Computed values

Crystal	Symmetry	Case	Theory	Result
cubic SrBaFr2F6	Fm-3m	-	r2SCAN	lowest zone-center optical phonon frequency (negative if imaginary) -64.59 cm-1
monoclinic AuNiSr3	C2/m	-	r2SCAN	Ni spin moment magnitude (with SOC) 0.19 μB; total spin magnetization with SOC 0.14 μB per formula unit
orthorhombic Al2Pt8Zr	Immm	-	r2SCAN	Zr-site Vzz 2.11 ×10²¹ V/m²; EFG asymmetry (Zr) 0.24; Zr quadrupolar coupling magnitude 8.99 MHz; highest-frequency Zr NQR line 2.67 MHz; Al-site Vzz 1.60 ×10²¹ V/m²; EFG asymmetry (Al) 0.85
CaZrSeO6	P312	+0.8% biaxial strain in the (11-20) plane	HSE06	theoretical Eg (direct) 4.081 eV; E_strain 1.062 meV per atom; mean in-plane stress σ∥ (positive = tensile) 1.329 GPa